Within DFT (r2SCAN), the C 1s level in AlZr3C2 MAX phase (space group P6_3/mmc) (reference: graphite, in space group 194) is found to have a binding energy from the Fermi level of 281.65 eV, a binding energy shift of -2.75 eV, an initial state part of the shift of -1.50 eV and a screening part of the shift of -1.24 eV.
The Ta 4f7/2 level in δ-tantalum mononitride was studied in hybrid DFT (HSE06), where its binding energy from the Fermi level equals 23.93 eV.
Within DFT (r2SCAN), the Zr 3d core level of Zr2CS MAX phase (space group P63/mmc) (reference: zirconium, in space group 194) is found to have a binding energy from the Fermi level of 179.50 eV, a binding energy shift of 0.70 eV, an initial state part of the shift of 0.43 eV and a screening part of the shift of 0.27 eV.
Within DFT (r2SCAN), the Se 3d level in YAsSe (space group Pnma) (reference: 2H-NbSe2, in space group 194) is found to have a binding energy from the Fermi level of 53.46 eV, a binding energy shift of 0.36 eV, an initial state part of the shift of -0.40 eV and a screening part of the shift of 0.76 eV.
Within DFT (r2SCAN), the Pd 3d core level of PdSn3 (space group Cmce) (reference: palladium, in space group 225) is found to have a binding energy from the Fermi level of 336.89 eV, a binding energy shift of 1.81 eV, an initial state part of the shift of 1.17 eV and a screening part of the shift of 0.65 eV.
The Al 2p core level of LuAu3Al7 (space group R-3c) (reference: aluminium, in space group 225) was studied in DFT (r2SCAN), where its binding energy from the Fermi level equals 72.73 eV, its binding energy shift equals 0.03 eV, its initial state part of the shift equals -0.13 eV and its screening part of the shift equals 0.16 eV.
Within DFT (r2SCAN), the In 3d core level of AgMnIn4S8 (space group R3m) (reference: indium, in space group 139) is found to have a binding energy from the Fermi level of 444.27 eV, a binding energy shift of 0.37 eV, an initial state part of the shift of -0.28 eV and a screening part of the shift of 0.66 eV.
The Ga 2p3/2 level in elemental gallium (space group Cmce) was studied in hybrid DFT (HSE06), where its binding energy from the Fermi level equals 1113.71 eV.
The Y 3d5/2 level in MgY3O (space group Pm-3m) was studied in hybrid DFT (HSE06), where its binding energy from the Fermi level equals 154.98 eV.
The Cu 2p core level of Hf3Cu4Si2 (space group P-62m) (reference: copper, in space group 225) was studied in DFT (r2SCAN), where its binding energy from the Fermi level equals 933.30 eV, its binding energy shift equals 0.60 eV, its initial state part of the shift equals 0.82 eV and its screening part of the shift equals -0.22 eV.
The Au 4f7/2 level in fluorite-type In2Au was studied in hybrid DFT (HSE06), where its binding energy from the Fermi level equals 84.16 eV.